HfVS2Te2, ultrathin sheet
functional: rVV10
net moment: 0.22 μB per atom

orthorhombic La4Cu3Au in Pmm2
functional: DFT (r2SCAN)
density: 7.58 g/cm³

spinel CuCrTiS4 in Imma
functional: DFT (r2SCAN)
bulk over shear modulus: 2.27
longitudinal sound speed: 6.24 km/s
transverse sound speed: 3.29 km/s
mean sound speed: 3.67 km/s
Debye temperature: 421 K
minimum lattice thermal conductivity: 1.1 W/(m K)

rhombohedral BiMg2MnO6 in R3
functional: DFT (r2SCAN)
site moments (Bi): -0.08 μB
site moments (Mn): 2.41 μB

HfAu in P4/nmm
functional: DFT (r2SCAN)
electrons outside the atoms per formula unit: 0.05

monoclinic CoFeP4O12 in C2/c
functional: hybrid DFT (HSE06)
electronic permittivity: 2.67
refractive index: 1.63
birefringence: 0.017
reflectance below the gap: 0.058
electronic polarisability: 18.5 Å³ per formula unit

rhombohedral Li4Cd2Sn in R-3m
functional: DFT (r2SCAN)
absorption of a small sphere in water (400 to 700 nm): 19 μm²/μm³
absorption of a small sphere in water (700 to 1350 nm): 7.3 μm²/μm³

CuAlCl4 in P-42c, O on Cl's site
functional: r2SCAN with HSE06 band edges
unpaired electrons (charge +1): 0.00
unpaired electrons (charge 0): 1
unpaired electrons (charge -1): 0.00

monoclinic Fe3Ni8 in C2/m
functional: DFT (r2SCAN)
bulk modulus: 208 GPa

Pb5SnS3Te3 in P3m1, +2.4% uniaxial strain along [0001]
functional: hybrid DFT (HSE06)
volume: 30.2 Å³ per atom

monoclinic SrBa2Br5Cl in Cm
functional: DFT (r2SCAN)
remark: doubtful
hole mass (harmonic mean over directions): 0.981 m_e

Hg2Zn4S3Se3 in P3m1
functional: PET-OMAD-S (machine-learned potential)
bulk modulus: 63 GPa

Al6C3N2 in R-3m, electrons
functional: r2SCAN + spin-orbit coupling
remark: The undoped crystal's own electrons and holes change the coefficient by 10 μV/K or more up to 10²⁰ per cm³ at 300 K, up to 10²⁰ at 600 K and up to 10²⁰ at 900 K, and the second set's often at heavier doping and lower temperature too. Those values hang on the gap, and on giving electrons and holes the same relaxation time. r2SCAN can close a real gap. HSE06 gives these bands a gap of 0.40 eV
highest power factor over relaxation time (300 K): 10 ×10¹⁰ W/(m K² s)
highest power factor over relaxation time (600 K): 18 ×10¹⁰ W/(m K² s)
highest power factor over relaxation time (900 K): 25 ×10¹⁰ W/(m K² s)

Hg3SeS2 in C2
functional: vdW-DF-cx
energy of formation: -0.16 eV per atom

tetragonal FePdSi in P4/nmm
functional: r2SCAN + spin-orbit coupling
orbital moments (spins along c, Si): 0.002 μB
orbital moments (spins along a, Si): 0.002 μB

Hg3ZrSe2Cl6 in P-3m1
functional: r2SCAN+rVV10 shifted to the HSE06 gap
refractive index at 589 nm (across c): 2.26
refractive index at 589 nm (along c): 2.16

YAsOSe2 in P4/nmm
functional: r2SCAN + spin-orbit coupling
remark: The undoped crystal's own electrons and holes change the coefficient by 10 μV/K or more up to 10¹⁸ per cm³ at 300 K, up to 10¹⁹ at 600 K and up to 10²⁰ at 900 K, and the second set's often at heavier doping and lower temperature too. Those values, of which some even have their sign reversed, hang on the gap, and on giving electrons and holes the same relaxation time. r2SCAN usually makes a gap too narrow
undoped Seebeck coefficient with scattering by density of states (300 K): 222 μV/K

SiO2 in C2221, +4.5% uniaxial strain along [001], other dimensions held
functional: non-SCC DFTB (tight binding)
remark: doubtful: the cell's symmetry or starting geometry may have kept it from a lower structure
energy relative to the unstrained cell: 7.151 meV/atom
uniaxial stress, positive in tension: 0.587 GPa

FeTi2O5 in Cmcm, at 300 K
functional: r2SCAN+U
frequency below which heat is carried (50%): 72 cm-1
frequency below which heat is carried (90%): 261 cm-1

trigonal ZrSeS in P3m1, p-type carriers
functional: r2SCAN + spin-orbit coupling
remark: The undoped crystal's own electrons and holes change the coefficient by 10 μV/K or more up to 10¹⁹ per cm³ at 900 K, and the second set's often at heavier doping and lower temperature too. Those values hang on the gap, and on giving electrons and holes the same relaxation time. r2SCAN usually makes a gap too narrow. HSE06 gives these bands a gap of 1.19 eV
Seebeck coefficient at 600 K (doping 1e+18 per cm³): 607 μV/K
Seebeck coefficient at 600 K (doping 1e+19 per cm³): 414 μV/K
Seebeck coefficient at 600 K (doping 1e+20 per cm³): 229 μV/K
Seebeck coefficient at 600 K (doping 1e+21 per cm³): 84 μV/K

orthorhombic Ca4BiNTe in Cmcm
functional: hybrid DFT (HSE06)
electronic permittivity: 7.38
refractive index: 2.72
birefringence: 0.087
reflectance below the gap: 0.213
electronic polarisability: 29.8 Å³ per formula unit

tetragonal YCu2Au4 in I4/mmm
functional: DFT (r2SCAN)
volume: 17.6 Å³ per atom

monoclinic Ac(CN2)F in P21/m
functional: DFT (r2SCAN)
energy above hull: 7 meV/atom
cohesive energy: 6.25 eV/atom
density: 6.48 g/cm³
formation energy with spin-orbit coupling: -1.925 eV/atom

orthorhombic Zn3As2O6 in Pbam
functional: DFT (r2SCAN)
electronic permittivity: 3.23
ionic permittivity: 3.47
refractive index: 1.80
birefringence: 0.066
reflectance below the gap: 0.081
electronic polarisability: 17.6 Å³ per formula unit
measured: refractive index = 1.82 (reinerite, at 589 nm, greatest principal value)

tetragonal Al2CS in I-42d
functional: DFT (PBEsol)
shear modulus (Hill average): 67.12 GPa
Young's modulus (Hill average): 169.0 GPa
elastic constant C11: 174.4 GPa
elastic constant C12: 85.62 GPa
elastic constant C13: 90.47 GPa

trigonal Ta3TeCl7 in P-3m1
functional: r2SCAN+rVV10
mean Bader basin volume (Ta): 13.7 Å³
mean Bader basin volume (Te): 36.6 Å³
mean Bader basin volume (Cl): 25.5 Å³

monoclinic InF2 in C2/m
functional: DFT (r2SCAN)
field gradient Vzz (In): -21.6 ×10²¹ V/m²
field gradient's asymmetry (In): 0.27
quadrupole coupling size (In): 403 MHz
highest NQR line (In): 66.7 MHz

SrCa4Se5 in C2/m
functional: r2SCAN+rVV10
bulk modulus: 52 GPa

rhombohedral ZnGa4As4S in R3m
functional: DFT (r2SCAN)
mean Bader charge (Zn): 0.85 e
mean Bader charge (Ga): 0.80 e
mean Bader charge (As): -0.77 e
mean Bader charge (S): -0.96 e

monoclinic ordered K2PdTe0.5Se1.5 in Cm
functional: DFT (r2SCAN)
mean electron mass: 0.63 electron masses

monoclinic Sr2NiSb2 in C2/m
functional: r2SCAN+rVV10
field gradient Vzz (Ni): 1.39 ×10²¹ V/m²
field gradient's asymmetry (Ni): 0.34
quadrupole coupling size (Ni): 5.43 MHz
highest NQR line (Ni): 2.77 MHz

orthorhombic CsTbZnSe3 in Cmcm, V_Tb
functional: r2SCAN+rVV10 with HSE06 band edges
remark: further charges may be stable; 4f levels left out
transition level above valence band (+1/-1): 0.75 eV
transition level below conduction band (+1/-1): 2.24 eV
transition level above valence band (-2/-3): 1.64 eV
transition level below conduction band (-2/-3): 1.35 eV